Zn2Cu3O5 (space group C2, No. 5) by DFT (r2SCAN) → density 5.91 g/cm³, energy above competing phases 84 meV/atom, cohesive energy 3.92 eV/atom
amorphous SiTaON (30.7 at.% Si, 5.9 at.% Ta, 38 at.% O and 25.4 at.% N) by a learned potential → density 3.631 g/cm³, number density 75.727 atoms/nm³, mean coordination of the cations 4.174
NbRh2Pt (space group P4/mmm) by DFT (r2SCAN) → density 13.84 g/cm³, mean distance to the nearest neighbour 2.746 Å, lattice constant a 3.931 Å, lattice constant c 3.835 Å, mean distance from the Rh site to its 12 nearest neighbours 2.757 Å
GeNi6Ga (space group P4/mmm, No. 123) by DFT (r2SCAN) → density 9.285 g/cm³, mean distance to the nearest neighbour 2.496 Å, lattice constant a 3.536 Å, lattice constant c 7.074 Å, mean distance from the Ge site to its 12 nearest neighbours 2.497 Å
amorphous Al46Hf32Si22 oxide by r2SCAN+rVV10 (remark: a learned potential made the glass) → density 5.20 g/cm³
amorphous GeSe3 by a learned potential → density 3.883 g/cm³, number density 30.215 atoms/nm³, mean coordination 2.503
Ga6O (space group R-3m, No. 166) by DFT (r2SCAN) → density 5.049 g/cm³, mean distance to the nearest neighbour 2.100 Å, lattice constant a 7.335 Å, lattice constant c 18.39 Å, mean distance from the Ga site to its first shell of neighbours 2.479 Å
Sn25In2S51 (space group P3, No. 143) by HSE06+D3 → density 4.74 g/cm³
In23SnGeBi23 (space group Pm, No. 6) by r2SCAN+rVV10 → density 8.73 g/cm³, energy above competing phases 30 meV/atom, cohesive energy 2.65 eV/atom, states at Fermi level 0.24 per eV per atom
WCrO5 (space group P4/n, No. 85) by r2SCAN+U → density 5.91 g/cm³, energy above competing phases 132 meV/atom
Cu4PtLa2Ge3 (space group P-4m2, No. 115) by DFT (r2SCAN) → density 8.68 g/cm³
Co2FeB (space group Pnma, No. 62) by DFT (r2SCAN) → density 8.05 g/cm³, energy above competing phases 74 meV/atom, cohesive energy 5.26 eV/atom, states at Fermi level 0.59 per eV per atom
Fe5Mn (space group Cmmm, No. 65) by DFT (r2SCAN) → density 7.53 g/cm³, energy above competing phases 80 meV/atom, cohesive energy 4.35 eV/atom, states at Fermi level 0.74 per eV per atom
Pd2Ir2Co (space group I4/mmm, No. 139) by DFT (r2SCAN) → density 15.60 g/cm³, mean distance to the nearest neighbour 2.636 Å, lattice constant a 2.706 Å, lattice constant c 19.08 Å, mean distance from the Ir site to its 12 nearest neighbours 2.686 Å
Be9Sn4Te13 (space group P3m1) by r2SCAN+rVV10 → density 5.49 g/cm³, cohesive energy 3.46 eV/atom, states at Fermi level 0.052 per eV per atom
ZnRh4Ti5 (space group P4/mmm, No. 123) by DFT (r2SCAN) (remark: elastically unstable) → density 8.02 g/cm³